Simulation summary

Compound  Space group  Theory  Remark  Result
Bi2RuSc3Y3  P-62m  r²SCAN+rVV10  -  unit-cell volume 228.2 Å³; number of formula units Z 1
In2CuGeO6  P1  r²SCAN+U  -  cell volume V (Z = 1) 111.0 Å³; volume per atom 11.10 Å³
Co3CuAl3  Cm  DFT (PBEsol)  doubtful  conventional cell volume (14 atoms) 172.0 Å³
kesterite SnZnAg2S4  -  DFT-LDA  -  unit-cell volume (Z = 2) 343.7 Å³
Nb3Hf2TiC3  R3  MACE-MPA-0 (machine-learned potential)  -  cell volume V (hexagonal axes) 397.8 Å³; number of formula units Z 3
PdAg3Nb8  C2/m  r2SCAN meta-GGA  -  conventional cell volume 417.0 Å³; number of formula units Z 2
MgAg2Zn  Fm-3m  MACE-MPA-0 (machine-learned potential)  -  cell volume V 273.0 Å³; number of atoms in the cell 16
AlCo2Lu6  Immm  DFT (PBE)  -  conventional cell volume 815.0 Å³; number of formula units Z 4; volume per atom 22.64 Å³
AuSn2In  I4/mmm  mBEEF  -  unit cell volume (Z = 2) 187.0 Å³
Pb3SnBa4S8  P1  PET-OMat-S (machine-learned potential)  -  volume of the conventional unit cell 508.9 Å³; number of formula units Z 1
InSc2Y2N5  C2/m  DFT-LDA  -  conventional cell volume (Z = 2) 248.0 Å³; volume per atom 12.40 Å³
PtRuHfMg  F-43m  AM05  -  unit cell volume 255.3 Å³; number of formula units Z 4
Cu3Pt  C2/m  MEAM (force field)  -  conventional cell volume (8 atoms) 102.2 Å³
Fe2CoNa2O5  Cc  r2SCAN meta-GGA  -  cell volume V (Z = 4) 516.8 Å³
Pt2Fe9Ge  Cmmm  DFT (PBE)  -  volume of the conventional unit cell 303.8 Å³; number of atoms in the cell 24; volume per atom 12.66 Å³
Al2Nb2Zr  P4/mbm  DFT (PBEsol)  -  volume of the conventional unit cell (10 atoms) 177.3 Å³; volume per atom 17.73 Å³
ordered HfTe0.5Se0.5  Pc  PET-OMat-S (machine-learned potential)  -  cell volume 173.4 Å³; number of atoms in the cell 8
Hg3BeS4  I-42m  PET-OMat-S (machine-learned potential)  -  volume of the conventional unit cell (Z = 2) 368.7 Å³
CaHfF6  Fm-3m  DFT (PBEsol)  -  unit cell volume (32 atoms) 610.5 Å³
BaPtO3  P63mc  r2SCAN meta-GGA  -  unit cell volume 156.6 Å³; number of atoms in the cell 10
SrBa2In3AsSb2  Amm2  DFT (PBEsol)  -  cell volume V (18 atoms) 567.7 Å³; volume per atom 31.54 Å³
CdCu4O5  I4/mmm  r2SCAN meta-GGA  -  unit-cell volume (Z = 2) 204.1 Å³
cubic AgCs2SbCl6  -  r2SCAN meta-GGA  -  unit-cell volume (Z = 4) 1223 Å³; volume per atom 30.57 Å³
n = 3 Ruddlesden-Popper Mn3Ca4O10  -  r²SCAN+U  -  unit cell volume 737.8 Å³; number of formula units Z 4